{"compound": "Tl6Si2O7", "space_group": "R-3", "method": "r²SCAN", "theoretical density [g/cc]": 6.71, "cohesive energy [eV atom⁻¹]": 4.44}
{"compound": "TiSiSe", "space_group": "P4/nmm", "method": "PET-OMAD-S (machine-learned potential)", "enthalpy of formation [eV atom⁻¹]": -1.0}